First-principles data

[HSE] Fr2NaRuF6 [Fm-3m]: maximum magnitude of the atomic-sphere moment μ(Ru) = 0.66 Bohr magnetons
[r2SCAN+rVV10] NaRaPS4 [P2_1/m]: calculated E_g = 2.71 eV
[r²SCAN] Ba5Ru3O12 [Pnma]: Bader partial charge averaged over Ba sites = 1.61 e, Bader partial charge averaged over Ru sites = 1.88 e, Bader partial charge averaged over O sites = -1.14 e
[HSE06 + spin-orbit coupling] Na2P2S6 [P2_1/m], p-type conduction: maximum PF/τ at room temperature = 13 ×10¹⁰ W/(m K² s), maximum PF/τ at 600 K = 18 ×10¹⁰ W/(m K² s), maximum PF/τ at 900 K = 20 ×10¹⁰ W/(m K² s)
[r²SCAN] ZrNb2Sb [Cmcm]: Sb 5p PDOS per atom integrated over occupied states = 3.5, mean energy of the filled antimony 5p states measured from the Fermi level = -3.95 eV
[r²SCAN] Ba2In2O5 (barium indate) [C2/m]: O a-axis RMS displacement at 298 K = 0.107 Å, root mean square displacement (RMSD) of O along the crystallographic b axis at 298 K = 0.096 Å, u_rms,∥c(O, 298 K) = 0.112 Å
[r²SCAN] Y6Ru5Ga [Immm]: density of states at the Fermi level = 0.34 per eV per atom
[r2SCAN+U+rVV10] HgVBr3 [P-1]: V/N = 31.5 Å3/atom
[GGA-PBEsol] TiTaNbIr [F-43m], (001) biaxial strain, ε = -1%: near-Fermi-level density of states (DOS, window half-width ≈ 0.2 eV) = 0.718 states/eV per atom, average band velocity magnitude at E_F = 3.747 10⁵ m/s, strain energy E_s = 3.817 meV per atom, mean biaxial stress (tension positive) = -4.018 GPa
[r2SCAN+rVV10] Ba8P5Se [I-4]: 16 component of the elastic stiffness tensor in Voigt notation = 0.4 GPa
[PET-OMAD-S (machine-learned potential)] Cd3Pb2STe4 [R3m], keeping the Cd3Hg2STe4 lattice: wavenumber of the lowest-lying optical phonon at the Brillouin zone centre (negative if imaginary) = -28.09 cm^-1
[HSE] CdZn4Te4S [I-4]: wavenumber of the lowest-lying optical phonon at the Brillouin zone centre (negative if imaginary) = 58.50 cm^-1
[r2SCAN with HSE06 band edges] ordered Cd0.5Zn0.5S [Pna2_1], native Cd interstitial, under the most favorable growth conditions for the defect: formation energy E_f of the defect with charge +2 for a Fermi level at the top of the valence band = -1.11 eV, formation energy E_f of the defect with charge 0 for a Fermi level at the top of the valence band = 3.25 eV
[r2SCAN + spin-orbit coupling] beta-ZrSi [Cmcm] (remark: The undoped crystal's own electrons and holes change the coefficient by 10 μV/K or more up to 10²¹ per cm³ at 300 K, up to 10²¹ at 600 K and up to 10²¹ at 900 K, and the second set's often at heavier doping and lower temperature too. Those values, of which some even have their sign reversed, hang on the overlap, and on giving electrons and holes the same relaxation time. HSE06 gives these bands no gap): thermopower of the undoped material at room temperature assuming DOS-proportional scattering = -4 μV K⁻¹, thermopower of the undoped material at 600 K assuming DOS-proportional scattering = -9 μV K⁻¹, thermopower of the undoped material at 900 K assuming DOS-proportional scattering = -13 μV K⁻¹
[r²SCAN] Sc3Ir2Zn [P4/mmm]: average Bader volume per Sc atom = 10.3 Å3, average Bader volume per Ir atom = 25.1 Å3, average Bader volume per Zn atom = 22.2 Å3
[r²SCAN] Li2Se2O7 [Pnma]: Se 4p PDOS per atom integrated over occupied states = 1.5, centre of gravity of the occupied Se 4p states with respect to the top of the valence band = -5.26 eV, O 2p PDOS per atom integrated over occupied states = 4.9, centre of gravity of the occupied O 2p states with respect to the top of the valence band = -2.16 eV
[r²SCAN] GdBiO4 [C2/c]: Θ_CW = -4.8 K
[r2SCAN+rVV10] alpha-tin monoselenide: V_zz at the Sn nucleus = -11.5 ×10²¹ V/m², asymmetry parameter η of the Sn EFG tensor = 0.32, V_zz at the Se nucleus = -7.29 ×10²¹ V/m², asymmetry parameter η of the Se EFG tensor = 0.02
[r²SCAN] CrPd2Ag [P4/mmm]: enthalpy of formation = -0.09 eV atom⁻¹
[r²SCAN] PtAg [Pmmn]: Pt 5d contribution to N(E_F) in states per eV per Pt atom = 0.52, Ag 4d contribution to N(E_F) in states per eV per Ag atom = 0.034
[r2SCAN+U] Fe3Cr2Sn(PO4)6 [P1]: Sn 5p PDOS per atom integrated over occupied states = 0.9, mean energy of the filled tin 5p states measured from the Fermi level = -8.34 eV, P 3p PDOS per atom integrated over occupied states = 1.0, mean energy of the filled phosphorus 3p states measured from the Fermi level = -7.55 eV, O 2p PDOS per atom integrated over occupied states = 5.0, mean energy of the filled oxygen 2p states measured from the Fermi level = -5.30 eV
[HSE] Mg2HgS3 [Fdd2], Li dopant on a Hg site: (1+/1-) transition level above the valence band = 0.75 eV, (1+/1-) transition level below the conduction band = 1.99 eV
[r²SCAN] CeCuSn [P6_3mc]: Ce 5d PDOS per atom integrated over occupied states = 2.2, mean energy of the filled cerium 5d states measured from the Fermi level = -2.37 eV, Ce 4f PDOS per atom integrated over occupied states = 1.2, mean energy of the filled cerium 4f states measured from the Fermi level = -0.48 eV, Cu 3d PDOS per atom integrated over occupied states = 9.7, mean energy of the filled copper 3d states measured from the Fermi level = -3.14 eV
[r2SCAN+U] ZnMnP2O7 [P2_1/c], at a temperature of 300 K: intragrain lattice thermal conductivity along a for a grain size of 100 nm = 2.5 W m-1 K-1, κ_L along b in a single 100 nm grain = 2.3 W m-1 K-1, intragranular κ_lat along the c axis (grain size 100 nm) = 2.3 W m-1 K-1